Calculated properties

IrRh2Co2Pt3 (space group Fmmm) | MACE-MPA-0 (machine-learned potential) | mean atomic volume 14.1 Å³/atom
O3-sodium cobalt oxide, -0.5% uniaxial strain along [1-100] | GGA-PBEsol | mean atomic volume 9.3 Å³/atom
Ir5Co (space group Pm) | GGA-PBEsol | mean atomic volume 13.6 Å³/atom
Hf5RhIr4 (space group P4/mmm) | r²SCAN | mean atomic volume 17.2 Å³/atom
In3GeN (space group Pm-3m), at 12 GPa | r2SCAN+SOC | mean atomic volume 18.0 Å³/atom
La6BiSe5 (space group C2/m) | r2SCAN+rVV10 | mean atomic volume 29.4 Å³/atom
Sr4Nb2O9 (space group P1) | r²SCAN | mean atomic volume 14.4 Å³/atom
Ru2ZrIn (space group P4/mmm) | r²SCAN | mean atomic volume 16.7 Å³/atom
YCu3Ti4O12 (space group Im-3) | r²SCAN | mean atomic volume 10.2 Å³/atom
Ba6GaI5 (space group C2/m) | r2SCAN+rVV10 | mean atomic volume 42.7 Å³/atom
RhSi2 (space group Cmce) | r²SCAN | mean atomic volume 14.4 Å³/atom
Gd4Ni11In20 (space group C2/m) | r²SCAN | mean atomic volume 18.9 Å³/atom
Fe3CoPdMn (space group P3m1), at 10 GPa | MACE-MPA-0 (machine-learned potential) | mean atomic volume 11.8 Å³/atom
Hg2SnCl6 (space group C2/c) | r2SCAN+rVV10 | mean atomic volume 29.0 Å³/atom
CdHgZn4S6 (space group P3m1) | r²SCAN | mean atomic volume 21.6 Å³/atom
InSbSe3 (space group Cmc21), +1.5% uniaxial strain along [100] | DFT-LDA | mean atomic volume 25.6 Å³/atom